Simulation summary

## NaMn2GaO4 (space group I-4)
DFT (r2SCAN) results
net magnetic moment per f.u.: 0.00 Bohr magnetons